DFT results

Compound & Space group & Theory & Remark & Result \\
\hline
Hf$_{2}$TaN$_{3}$ & Immm & GGA-PBEsol & - & cell volume 132.8 Å³; number of atoms in the cell 12 \\
Ti$_{2}$TaSn & Cmcm & r²SCAN & - & cell volume 286.2 Å³; number of formula units Z 4 \\
InGa3Al2N6 & R3 & PET-OMat-S (machine-learned potential) & - & cell volume (hexagonal axes) 431.5 Å³; number of atoms in the cell 36 \\
ordered Mg$_{0.5}$Hg$_{0.5}$S & Pmc2$_{1}$ & GGA-PBEsol & - & cell volume (8 atoms) 191.5 Å³; volume per atom 23.93 Å³ \\
ternary skutterudite Rh2Ge3Se3 & R-3 & r²SCAN+rVV10 & - & cell volume (hexagonal axes, 96 atoms) 1881 Å³; volume per atom 19.59 Å³ \\
GeC & P$\bar{4}$m2 & GGA-PBEsol & doubtful: it relaxed to a cell whose proportions differ from the given one's by over 8% & cell volume 97.73 Å³; number of formula units Z 4; volume per atom 12.22 Å³ \\
Mg$_{3}$TeO$_{6}$ & R$\bar{3}$ & r²SCAN & - & cell volume (hexagonal axes) 657.0 Å³; number of atoms in the cell 60 \\
Sc4Pt6Ga7 & Im-3m & r²SCAN & - & cell volume (Z = 2) 570.2 Å³ \\